Calculated properties

Task: estimate the PBEsol+DMFT at 600 K with a fixed double counting result for Ta2Co in I4/mcm.
Answer: relative DMFT spectral weight of the magnetic ions at the poorer gap edge (taken as 0 for no gap or a gap set by a wide band) 0.00 % and electronic heat capacity coefficient by DMFT 5.85 mJ/(mol K²)

Task: estimate the PBEsol+DMFT at 600 K with a fixed double counting result for TiAl3-type TaGa3.
Answer: relative DMFT spectral weight of the magnetic ions at the poorer gap edge (taken as 0 for no gap or a gap set by a wide band) 0.00 % and electronic heat capacity coefficient by DMFT 1.964 mJ/(mol K²)

Q: What does PBEsol+DMFT at 600 K with a fixed double counting give for Sr2Ni5Cu12 in R-3m?
A: The relative DMFT spectral weight of the magnetic ions at the poorer gap edge (taken as 0 for no gap or a gap set by a wide band) is 0.00 % and the electronic heat capacity coefficient by DMFT is 29.3 mJ/(mol K²).

Task: estimate the r²SCAN+DMFT at 600 K with a fixed double counting result for TiSi2-type TiGe2.
Answer: relative DMFT spectral weight of the magnetic ions at the poorer gap edge (taken as 0 for no gap or a gap set by a wide band) 0.00 % and electronic heat capacity coefficient by DMFT 2.67 mJ/(mol K²)

Task: estimate the PBEsol+DMFT at 600 K with a fixed double counting result for Co5Pt7 in Cm.
Answer: relative DMFT spectral weight of the magnetic ions at the poorer gap edge (taken as 0 for no gap or a gap set by a wide band) 0.00 % and electronic heat capacity coefficient by DMFT 241 mJ/(mol K²)

Task: estimate the PBEsol+DMFT at 600 K with a fixed double counting result for La12Co6Te in Im-3.
Answer: relative DMFT spectral weight of the magnetic ions at the poorer gap edge (taken as 0 for no gap or a gap set by a wide band) 0.00 % and electronic heat capacity coefficient by DMFT 77.5 mJ/(mol K²)

Task: estimate the r²SCAN+DMFT at 600 K with a fixed double counting result for Ta2Cr3B4 in P21/c.
Answer: relative DMFT spectral weight of the magnetic ions at the poorer gap edge (taken as 0 for no gap or a gap set by a wide band) 0.00 % and electronic heat capacity coefficient by DMFT 11.34 mJ/(mol K²)

Q: What does PBEsol+DMFT at 600 K with a fixed double counting give for ZrTiWMn3 in P63mc (double counting: fixed, bands: pbesol, kelvin: 600)?
A: The relative DMFT spectral weight of the magnetic ions at the poorer gap edge (taken as 0 for no gap or a gap set by a wide band) is 0.00 % and the electronic heat capacity coefficient by DMFT is 45.6 mJ/(mol K²).

Task: estimate the PBEsol+DMFT at 600 K with a fixed double counting result for VCo4H5 in I4/m (double counting: fixed, bands: pbesol, kelvin: 600).
Answer: relative DMFT spectral weight of the magnetic ions at the poorer gap edge (taken as 0 for no gap or a gap set by a wide band) 0.00 % and electronic heat capacity coefficient by DMFT 45 mJ/(mol K²)

Task: estimate the r²SCAN+DMFT at 600 K with a fixed double counting result for Ti2ZnN in Cmcm.
Answer: relative DMFT spectral weight of the magnetic ions at the poorer gap edge (taken as 0 for no gap or a gap set by a wide band) 0.00 % and electronic heat capacity coefficient by DMFT 5.32 mJ/(mol K²)

Task: estimate the PBEsol+DMFT at 600 K with a fixed double counting result for HfTi2C3 in Immm.
Answer: relative DMFT spectral weight of the magnetic ions at the poorer gap edge (taken as 0 for no gap or a gap set by a wide band) 0.00 % and electronic heat capacity coefficient by DMFT 2.4 mJ/(mol K²)

Q: What does PBEsol+DMFT at 600 K with a fixed double counting give for CoSn2 in I4/mcm?
A: The relative DMFT spectral weight of the magnetic ions at the poorer gap edge (taken as 0 for no gap or a gap set by a wide band) is 0.00 % and the electronic heat capacity coefficient by DMFT is 5.16 mJ/(mol K²).

Q: What does PBEsol+DMFT at 600 K with a fixed double counting give for Ti4NbIn3 in I4/mmm?
A: The relative DMFT spectral weight of the magnetic ions at the poorer gap edge (taken as 0 for no gap or a gap set by a wide band) is 0.00 % and the electronic heat capacity coefficient by DMFT is 12.88 mJ/(mol K²).

Task: estimate the PBEsol+DMFT at 600 K with a fixed double counting result for Ti5CuSb3 in P63/mcm.
Answer: relative DMFT spectral weight of the magnetic ions at the poorer gap edge (taken as 0 for no gap or a gap set by a wide band) 0.00 % and electronic heat capacity coefficient by DMFT 14.49 mJ/(mol K²)

Q: What does r²SCAN+DMFT at 600 K with a fixed double counting give for Mg8NiIn2 in Immm?
A: The relative DMFT spectral weight of the magnetic ions at the poorer gap edge (taken as 0 for no gap or a gap set by a wide band) is 0.00 % and the electronic heat capacity coefficient by DMFT is 11 mJ/(mol K²).

Q: What does r²SCAN+DMFT at 600 K with a fixed double counting give for Ti2ReIr in P4/mmm?
A: The relative DMFT spectral weight of the magnetic ions at the poorer gap edge (taken as 0 for no gap or a gap set by a wide band) is 0.00 % and the electronic heat capacity coefficient by DMFT is 2.0 mJ/(mol K²).

Q: What does r²SCAN+DMFT at 600 K with a fixed double counting give for CoNi3Be4 in I4/mmm?
A: The relative DMFT spectral weight of the magnetic ions at the poorer gap edge (taken as 0 for no gap or a gap set by a wide band) is 0.00 % and the electronic heat capacity coefficient by DMFT is 4.0 mJ/(mol K²).

Task: estimate the PBEsol+DMFT at 600 K result for Na4HgPdO3 in P4/mmm (double counting: following, bands: pbesol, kelvin: 600).
Answer: relative DMFT spectral weight of the magnetic ions at the poorer gap edge (taken as 0 for no gap or a gap set by a wide band) 0.00 % and electronic heat capacity coefficient by DMFT 12.6 mJ/(mol K²)

Q: What does PBEsol+DMFT at 600 K with a fixed double counting give for Ti8VCo in P4/m (double counting: fixed, bands: pbesol, kelvin: 600)?
A: The relative DMFT spectral weight of the magnetic ions at the poorer gap edge (taken as 0 for no gap or a gap set by a wide band) is 0.00 % and the electronic heat capacity coefficient by DMFT is 59 mJ/(mol K²).

Task: estimate the PBEsol+DMFT at 600 K with a fixed double counting result for NaNi4P3 in P4/mmm.
Answer: relative DMFT spectral weight of the magnetic ions at the poorer gap edge (taken as 0 for no gap or a gap set by a wide band) 0.00 % and electronic heat capacity coefficient by DMFT 13.28 mJ/(mol K²)

Q: What does r²SCAN+DMFT at 600 K with a fixed double counting give for V5Fe4B2 in Cmmm (double counting: fixed, bands: r2scan, kelvin: 600)?
A: The relative DMFT spectral weight of the magnetic ions at the poorer gap edge (taken as 0 for no gap or a gap set by a wide band) is 0.00 % and the electronic heat capacity coefficient by DMFT is 92 mJ/(mol K²).

Task: estimate the r²SCAN+DMFT at 600 K result for Bi5Ir2O12 in C2/m.
Answer: relative DMFT spectral weight of the magnetic ions at the poorer gap edge (taken as 0 for no gap or a gap set by a wide band) 0.00 % and electronic heat capacity coefficient by DMFT 12.9 mJ/(mol K²)

Q: What does r²SCAN+DMFT at 600 K with a fixed double counting give for Ti6Fe7Zn5 in P-3m1 (double counting: fixed, bands: r2scan, kelvin: 600)?
A: The relative DMFT spectral weight of the magnetic ions at the poorer gap edge (taken as 0 for no gap or a gap set by a wide band) is 0.00 % and the electronic heat capacity coefficient by DMFT is 122 mJ/(mol K²).

Q: What does PBEsol+DMFT at 600 K with a fixed double counting give for NbNiAs2 in Pnma?
A: The relative DMFT spectral weight of the magnetic ions at the poorer gap edge (taken as 0 for no gap or a gap set by a wide band) is 0.00 % and the electronic heat capacity coefficient by DMFT is 4.08 mJ/(mol K²).

Q: What does PBEsol+DMFT at 600 K with a fixed double counting give for Ti4Fe16AlSi11 in I4/mmm (double counting: fixed, bands: pbesol, kelvin: 600)?
A: The relative DMFT spectral weight of the magnetic ions at the poorer gap edge (taken as 0 for no gap or a gap set by a wide band) is 0.00 % and the electronic heat capacity coefficient by DMFT is 10 mJ/(mol K²).

Q: What does PBEsol+DMFT at 600 K with a fixed double counting give for Li2Rh in Fm-3m?
A: The relative DMFT spectral weight of the magnetic ions at the poorer gap edge (taken as 0 for no gap or a gap set by a wide band) is 0.00 % and the electronic heat capacity coefficient by DMFT is 5.4 mJ/(mol K²).

Task: estimate the r²SCAN+DMFT at 600 K with a fixed double counting result for Ca2Pt2Ge in Fdd2.
Answer: relative DMFT spectral weight of the magnetic ions at the poorer gap edge (taken as 0 for no gap or a gap set by a wide band) 0.00 % and electronic heat capacity coefficient by DMFT 3.45 mJ/(mol K²)

Q: What does PBEsol+DMFT at 600 K with a fixed double counting give for TbCoGa4Ge in P4/mmm (remark: 4f levels left out)?
A: The relative DMFT spectral weight of the magnetic ions at the poorer gap edge (taken as 0 for no gap or a gap set by a wide band) is 0.00 % and the electronic heat capacity coefficient by DMFT is 8.75 mJ/(mol K²).

Q: What does PBEsol+DMFT at 600 K with a fixed double counting give for CaYMnC2 in Pnma (double counting: fixed, bands: pbesol, kelvin: 600)?
A: The relative DMFT spectral weight of the magnetic ions at the poorer gap edge (taken as 0 for no gap or a gap set by a wide band) is 0.00 % and the electronic heat capacity coefficient by DMFT is 18.5 mJ/(mol K²).

Task: estimate the r²SCAN+DMFT at 600 K with a fixed double counting result for Ti5Co8Cu2In5 in I4/m (double counting: fixed, bands: r2scan, kelvin: 600).
Answer: relative DMFT spectral weight of the magnetic ions at the poorer gap edge (taken as 0 for no gap or a gap set by a wide band) 0.00 % and electronic heat capacity coefficient by DMFT 66 mJ/(mol K²)

Q: What does PBEsol+DMFT at 600 K with a fixed double counting give for Ca7Ni20H23 in Cmmm (double counting: fixed, bands: pbesol, kelvin: 600)?
A: The relative DMFT spectral weight of the magnetic ions at the poorer gap edge (taken as 0 for no gap or a gap set by a wide band) is 0.00 % and the electronic heat capacity coefficient by DMFT is 180 mJ/(mol K²).